Simulation summary

- fluorite-type PtSn2: HISS density of states N(E) averaged over approximately E_F ± 0.4 eV 0.266 states/eV per atom